First-principles data

We ran mBJ on Ba2BiO6Sc (Fm-3m) and found that its theoretical excess of the least direct gap over the band gap in mBJ is 0.04 eV.
When Pt3Sb4Th3 (I-43d) is calculated with mBJ, the theoretical excess of the least direct gap over the band gap in mBJ is 0.09 eV.